Calculations on CaAu₂Zn₄ [P4₂/mnm] with r2SCAN yield a theoretical band gap of 0.00 eV.

Calculations on substitutional La on the Sr site in strontium gallium tantalate [I4/m] with r²SCAN with HSE06 band edges (remark: further charges may be stable) yield an emission width at 300 K (hole capture at charge 0) of 0.66 eV.

Calculations on the RbNdW₂O₈ (0 0 1) surface [C2/c] (O-terminated, with O and O beneath) with r2SCAN yield a surface energy of 0.67 J/m².

With r2SCAN, we obtain for NaLi₂Ba₃H₉ [P3̄m1] a mean on site force constant (Na) of 77 N/m, a mean on site force constant (Li) of 53 N/m, a mean on site force constant (Ba) of 72 N/m and a mean on site force constant (H) of 37 N/m.

With r2SCAN, we obtain for Y₃Pt₃InSn₂ [Amm2] a bulk modulus of 117 GPa.

With r2SCAN, we obtain for RaGaAtO6 [P312] an electron mass (in the ab plane) of 0.57 m_e and an electron mass (along c) of 0.75 m_e.

With r2SCAN, we obtain for La₂Mg₄CoRh [Amm2] an elastic constant (C11) of 73.9 GPa, an elastic constant (C12) of 52.4 GPa, an elastic constant (C13) of 26.6 GPa, an elastic constant (C22) of 64.0 GPa, an elastic constant (C23) of 44.1 GPa and an elastic constant (C33) of 76.7 GPa.

With HSE06 + spin-orbit coupling, we obtain for electron carriers in rubidium tetrafluoroberyllate [Pnma] a Seebeck coefficient at 600 K (doping 1e+18 per cm³) of -495 μV/K, a Seebeck coefficient at 600 K (doping 1e+19 per cm³) of -299 μV/K and a Seebeck coefficient at 600 K (doping 1e+20 per cm³) of -125 μV/K.

With r2SCAN, we obtain for Ca₂InN [Cmcm] a shear modulus of 33 GPa and a Young's modulus of 81 GPa.

Calculations on tetragonal BiOCl [P4/nmm] with r²SCAN+rVV10 yield a quadrupole coupling size (O) of 0.230 MHz, a highest NQR line (O) of 0.069 MHz, a field gradient Vzz (Cl) of -3.12 ×10²¹ V/m², a field gradient's asymmetry (Cl) of 0.00, a quadrupole coupling size (Cl) of 6.16 MHz and a highest NQR line (Cl) of 3.08 MHz.

Calculations on the largely disordered PbTa/a-Al₂O₃ interface, interfacial oxygen 4.5 nm⁻² with r²SCAN with HSE06 band edges (remark: a learned potential made the glass; doubtful) yield a hole barrier of 3.961 eV.

Calculations on YMoN₃ [P2₁/m] with r²SCAN shifted to the HSE06 gap yield a refractive index at long wavelengths of 2.67, an electronic permittivity of 7.10, a refractive index at 589 nm of 2.93, a birefringence at long wavelengths of 0.186, a birefringence at 589 nm of 0.274 and an onset of direct absorption at 1 per μm of 2.36 eV.

Calculations on La₃Zn₃Al [C2/m] with r2SCAN yield a nearest neighbours (Zn–Zn) of 2.50 Å, a nearest neighbours (Zn–Al) of 2.58 Å, a nearest neighbours (La–Zn) of 3.13 Å and a nearest neighbours (La–Al) of 3.17 Å.

With r2SCAN, we obtain for Ge₀.₄₂Se₀.₅₈ glass (remark: a learned potential made the glass) a static dielectric constant of 14.056.

Calculations on YPd₈Pt₄ [I4/mmm] with r2SCAN yield a reflectance (450 nm) of 58 %, a reflectance (550 nm) of 60 %, a reflectance (633 nm) of 64 % and a reflectance (650 nm) of 65 %.

Calculations on HfVMo [Imma] with r2SCAN yield a formation energy of -0.14 eV per atom.

With r²SCAN+rVV10, we obtain for C11H13ON4Cl [P1] a formation energy of -0.09 eV per atom.

With r²SCAN+D3(BJ)+SOC, we obtain for Lu₂Sc₃In₂N₇ [R3m] a theoretical smallest direct gap of 1.553 eV.

With SevenNet-l3i5 (machine-learned potential), we obtain for ScCu₅S [P4/mmm] a volume of 14.4 Å³ per atom.

With r2SCAN, we obtain for CoNiSn4 [P4/mmm] a resistivity times mean free path, ρλ (along c) of 18.51 10⁻¹⁶ Ω m².

Calculations on TiTaInC [P-3m1] with r2SCAN yield an interband ε2 (0.5 eV) of 51, an interband ε2 (0.75 eV) of 34, an interband ε2 (1 eV) of 32, an interband ε2 (1.25 eV) of 31, an interband ε2 (1.5 eV) of 28 and an interband ε2 (2 eV) of 18.

With r²SCAN+rVV10, we obtain for SrLaSeS [R3m] a reflectance (450 nm) of 9 %, a reflectance (550 nm) of 12 %, a reflectance (633 nm) of 16 % and a reflectance (650 nm) of 14 %.

With r2SCAN, we obtain for Ca2Rh3Zn [R-3m] a formation energy of -0.50 eV per atom.

With HSEsol, we obtain for Sn₂OF₂ [C2/m] a net magnetic moment of 0.00 μB per atom.